Simulation summary

crystal; space group; theory; CIELAB lightness L*; colour parameter a*; CIE b*; chroma C*
Mo₂N₃; Cm, No. 8; r²SCAN; 72; 1; 1; 1
AlW₃V₂; C2/m, No. 12; r²SCAN; 79; 2; 2; 3
Pt₃Ca₂GeSi₄; P4̄m2, No. 115; r²SCAN; 79; 0.00; 8; 8
Sc4NiBi2; I4/mcm; r²SCAN; 71; 2; -1; 2
Zn₂Pt₅Hf; I4/mmm, No. 139; r²SCAN; 77; 1; -7; 7
La2YRh4Ge3; P-4m2; r²SCAN; 76; -4; 5; 6
ordered CaPt₂Ge₀.₅Si₁.₅; P4̄m2, No. 115; r²SCAN; 83; 0.00; 13; 13
La2Sn3; P4/mbm; r²SCAN; 77; 2; 0.00; 2